Computed values

DFT-HSE06 gives AcBiO$_{3}$ [P2$_{1}$/c, #14] a computed band gap of 2.66 eV.

r²SCANh predicts that Sn(PO4)(OH) [P-1] has a formation energy of -1.99 eV per atom.

r²SCAN+rVV10 gives CsK$_{2}$TaPo$_{4}$ [I-42m, #121] a cohesive energy of 3.29 eV/atom, a density of 5.93 g/cm³ and a formation energy with spin-orbit coupling of -0.624 eV/atom.

DFT-r2SCAN predicts that manganese disilicide [P6$_{4}$22, #181] has a lowest optical phonon at the zone centre (negative if imaginary) of 86.18 cm⁻¹.

r²SCAN shifted to the HSE06 gap gives SrMoO$_{3}$(HAsO$_{4}$)·H$_{2}$O [C2/c, #15] a refractive index at 589 nm (at 15° from a) of 1.74, a refractive index at 589 nm (at 11° from c) of 1.91 and a refractive index at 589 nm (along b) of 1.94.

DFT-HSE06 gives a pair made of a Be atom occupying an In lattice site and a Be atom occupying an In lattice site in indium(III) phosphide a binding energy (positive if they attract) (Fermi level at mid-gap) of -0.39 eV and a binding energy (positive if they attract) (Fermi level at the conduction band's bottom) of -0.39 eV.

DFT-r2SCAN predicts that Y$_{3}$RhIr$_{2}$In$_{2}$Sn [Amm2, #38] has a plasma frequency of 3.27 eV, a rms Fermi velocity of 3.73 ×10⁵ m/s, a resistivity times mean free path of 19.0 ×10⁻¹⁶ Ω m², a lowest plasma frequency of 2.50 eV, a highest plasma frequency of 4.34 eV and a resistivity times mean free path along best axis of 11.7 ×10⁻¹⁶ Ω m².

DFT-r2SCAN gives Y2Ir3CuGa4 [P-4m2] a states at Fermi level with spin-orbit coupling of 0.53 per eV per atom.

DFT (LDA) gives Ca$_{2}$Y$_{4}$Ag$_{3}$ [Amm2, #38] (remark: doubtful: it includes the strain energy of another functional's geometry) an energy of mixing from Ca2Ag and Y2Ag in the P-62m structure of 49.87 meV/atom.

DFT-r2SCAN predicts that Y$_{6}$SnSe$_{2}$S$_{3}$ [C2/m, #12] has an elastic constant (C44) of 84.2 GPa, an elastic constant (C55) of 41.5 GPa, an elastic constant (C66) of 36.5 GPa, an elastic constant (C15) of 20.2 GPa, an elastic constant (C25) of -12.8 GPa and an elastic constant (C35) of -10.9 GPa.

GFN1-xTB (tight binding) gives a neutral Sn vacancy in SnGe14C [P3m1] (64-atom cell) a density of states within about 0.4 eV of the Fermi level of 0.298 states/eV per atom.

r²SCAN+rVV10 predicts that C$_{6}$H$_{13}$N$_{15}$O$_{5}$ [P-1, #2] has an electrons per atom (filled shells, N 2p) of 3.4 and a band centre from the valence band top (filled shells, N 2p) of -4.89 eV.

DFT-PBEsol gives ZnO [F-43m] (+3.38% shear strain between [110] and [001]) an energy relative to the unstrained cell of 2.704 meV/atom and a shear stress of 2.164 GPa.

r²SCAN+rVV10 gives Cs$_{2}$Bi$_{2}$ZnSe$_{5}$ [Pnma, #62] an electrons per atom (filled shells, Cs 5p) of 6.0, a band centre from the valence band top (filled shells, Cs 5p) of -8.14 eV, an electrons per atom (filled shells, Bi 6s) of 2.0, a band centre from the valence band top (filled shells, Bi 6s) of -9.88 eV, an electrons per atom (filled shells, Bi 6p) of 2.3 and an electrons per atom (filled shells, Zn 3d) of 10.

r²SCAN+rVV10 with HSE06 band edges predicts that F-43m GaSb(100) on P-3m1 Mg3Sb2(10-11) has a valence offset (film less substrate) of 0.20 eV and a conduction offset (film less substrate) of 0.30 eV.

r²SCAN+rVV10 predicts that GaS2 [P-1] has a highest phonon frequency of 473 cm-1, a mean phonon frequency of 228 cm-1, a Debye temperature of the mean phonon frequency of 438 K, a widest phonon gap of 53 cm-1, a zero point energy of 42.4 meV/atom and an isochoric specific heat at 298 K of 0.494 J/(g K).